According to GGA-PBEsol, Cu3GeS4 (I-42m, tetragonal) (on the lattice of Ag3GeS4) has a room-temperature resistivity of 64.6 μΩ-cm. According to HSE, Sc2InN3 (Immm) (at 15 GPa) has a theoretical band-gap energy of 2.21 eV. According to HSE, SrPt2SbAs (P4/nmm) has a theoretical band-gap energy of 0.00 eV. According to r²SCAN, Ba2MgAg6In (C2/m, monoclinic) has a spectral width of the hyperbolic regime of 0.00 eV and a mean interband ε″ (800–2500 nm) of 42. At the GGA-PBEsol level, Eu3Mg2Cu2P4 (P-3m1, trigonal) (on the lattice of Ba3Mg2Cu2P4) (remark: without LO-TO splitting) shows a highest phonon wavenumber at q = 0 (without LO–TO splitting) of 303 cm-1. According to WC, PdCu2Si (I-4m2, tetragonal) (remark: doubtful) has a Fermi velocity averaged over the Fermi surface of 7.520 10⁵ m/s. At the rev-vdW-DF2 level, Ga4SeS3 (Cm) shows an atomic volume of 22.7 Å³ per atom. At the r²SCAN level, L12-ordered Au3Cu (+2.4% shear strain between [110] and [001]) (remark: doubtful: the k-mesh, or the interpolation on it, may be too coarse) shows a mean density of states in a window of roughly ±0.2 eV centred on EF of 0.308 states/eV per atom and a Fermi velocity averaged over the Fermi surface of 9.100 10⁵ m/s. At the r²SCAN level, Ce2Pt7Si4 (Pnma, orthorhombic) shows an atomic volume of 17.3 Å³ per atom. At the rSCAN level, TlNbF8 (Amm2, orthorhombic) (remark: doubtful: it includes the strain energy of another functional's geometry) shows a ΔEf of -2.69 eV/atom. According to r²SCAN+rVV10, PdCr2Te6 (P-31m) has a ΔEf of -0.35 eV/atom. At the LDA (VWN) level, PtCd5 (P-6m2, hexagonal) shows a mean density of states in a window of roughly ±0.2 eV centred on EF of 0.344 states/eV per atom. At the GGA-PBEsol level, BiAlTe3 (P21/m, monoclinic) (remark: without LO-TO splitting) shows a highest phonon wavenumber at q = 0 (without LO–TO splitting) of 381 cm-1. At the r²SCAN level, the (110) surface of CaSnSiO5 (C2/c) (ending in O over CaSiO) shows an E_surf of 1.31 J/m^2. According to PET-OMAD-S (machine-learned potential), D022 Pd3In (+2% biaxial strain in the (110) plane) (remark: without LO-TO splitting) has a highest phonon wavenumber at q = 0 (without LO–TO splitting) of 192 cm-1. According to r²SCAN+U, LiSrFeF6 (P21/c, monoclinic) has a phonon contribution to the Helmholtz free energy (T = 50 K) of 50 meV per atom, a phonon contribution to the Helmholtz free energy (T = 100 K) of 48 meV per atom, a phonon contribution to the Helmholtz free energy (T = 200 K) of 36 meV per atom, a phonon contribution to the Helmholtz free energy (T = 298 K) of 15 meV per atom, a phonon contribution to the Helmholtz free energy (T = 600 K) of -89 meV per atom and a phonon contribution to the Helmholtz free energy (T = 1000 K) of -285 meV per atom.